First-principles data

PBEsol gives lithium osmium beryllium silicide (LiOsBe₃Si) (space group R3m) a heat of formation of -0.26 eV per atom.
r²SCAN gives Cs₂NaSbSe₄ (space group I4̄2m) an ion-clamped dielectric constant of 4.35.
r²SCAN predicts that yttrium nickel gallium silicide (Y₃NiGa₃Si₂) (space group P6̄2m) has an atomic volume of 18.7 A^3/atom.
Stillinger-Weber (force field) predicts that ordered Cd₀.₅Zn₀.₅Te (space group R3m) has an atomic volume of 31.0 A^3/atom.
r2SCAN+SOC predicts that WSiC₂ (space group P4̄m2) has a density of states within about 0.2 eV of the Fermi energy of 0.411 states/eV per atom.
r²SCAN gives CdThN2 (space group R-3m) a density of 7.89 g/cm³ and a cohesive energy Ec of 5.08 eV per atom.
r²SCAN predicts that barium nickel technetium oxide (Ba₂NiTcO₆) (space group P6₃mc) has an atomic volume of 13.4 A^3/atom.
r²SCAN gives SrMg₄ intermetallic (space group I4/mmm) a solar-weighted absorptance of a planar surface of 23 %, a −Re(ε)/Im(ε) at a wavelength of 350 nm of 1.88, a reflectance R at λ = 350 nm of 72 %, a T_vis (daylight, 10 nm thick film) of 31 % and a polarised reflectance contrast ΔR at 350 nm of 1 points.
r2SCAN+U+rVV10 gives copper manganese bromide (CuMnBr₄) (space group P2/c) a heat of formation of -0.76 eV per atom.
r²SCAN gives BaInGa₃ intermetallic (space group I4̄m2) a total magnetic moment per atom of 0.00 Bohr magnetons per atom.
r2SCAN+rVV10 gives PbBrF (space group P4/nmm) a lowest Γ-point optical vibrational wavenumber of 44 cm⁻¹, an ω_max(Γ) with LO–TO splitting of 346 cm⁻¹ and a smallest principal static dielectric constant of 21.35.
PET-OMat-S (machine-learned potential) predicts that palladium ruthenium germanide (PdRuGe) (space group F4̄3m) has a single-crystal elastic constant C44 of 38.41 GPa, a Voigt-Reuss-Hill Poisson ratio ν_VRH of 0.358, an aggregate compressional wave velocity VP of 5.048 km/s, an isotropic aggregate VS of 2.372 km/s and a θD from elastic constants of 313.7 K.
r²SCAN gives SrIrZn₂ intermetallic (space group R3̄m) a density of 8.71 g/cm³, a cohesive energy Ec of 3.29 eV per atom and a Fermi-level density of states of 0.40 per eV per atom.
HSE06 predicts that copper titanium oxide (Cu₂TiO₃) (space group C2/m) has a theoretical smallest direct band-gap energy Eg,dir of 2.88 eV, a density of 4.89 g/cm³ and an E_hull (compound itself excluded from the hull) of 44 meV per atom.
DD-r2SCANH with spin-orbit coupling predicts that aluminum tungsten oxide (Al₂WO₆) (space group P3̄1m) has an Eg^dir − Eg (DD-r2SCANH) of 0.51 eV.
rev-vdW-DF2 predicts that a sheet of orthorhombic GeS (space group Pnma) (1 layer) has an energy of cleavage of 0.53 J m-2.